Simulation summary

Q: What does r2SCAN+rVV10 give for cubic BaTe(100)/cubic IrP3(100)?
A: The ideal work of separation (W_sep) is 0.68 J m-2, the shortest interfacial contact distance is 2.53 Å and the potential step due to the interface dipole is -1.41 eV.

Task: estimate the r2SCAN with HSE06 band edges result for Mg on Si's site in 3C-SiC (F-43m) (remark: further charges may be stable).
Answer: unpaired-spin count for q = -1 1 and unpaired-spin count for q = -2 0.00

Task: estimate the r²SCAN result for ScHfRu2 (#123).
Answer: mean atomic volume 17 Å3/atom

Task: estimate the r2SCAN+rVV10 result for barium hafnium sulfide (BaHfS3) (#221).
Answer: valence-band separation E_v1 − E_v2 0.00 eV